Computed values

r2SCAN meta-GGA run on calcium cobalt gold nitride Ca2CoAuN (P4/mmm) finished: Weiss constant θ = -655 K